Calculated properties

LiRaPo3 in Cmcm was studied in r²SCAN+rVV10, where its average volume per atom equals 36 Å³/atom.